Calculated properties

Formula	Space group	Method	Remark	Formation enthalpy [eV/atom]	measured
Na2B8O13	P21/c	B3LYP	-	-2.6	formation enthalpy = -1413.2 kcal/mol, or -2.6645 eV/atom (298 K)
Eu3Rh2H12	P-3m1	r2SCAN meta-GGA	-	-0.6	-
V9Te8	P1	r2SCAN meta-GGA	-	-0.5	-
Hg2SiSe2S2	P1	r2SCAN meta-GGA	-	-0.4	-
La2PdCuZn4	Amm2	optB86b-vdW	doubtful: it includes the strain energy of another functional's geometry	-0.5	-
C12H11ClN4O	P-1	r²SCAN+rVV10	-	-0.1	-
PtCu2Al2	P3m1	r2SCAN meta-GGA	-	-0.5	-
Mg2In7	P-31m	DFT (PBEsol)	-	0.0	-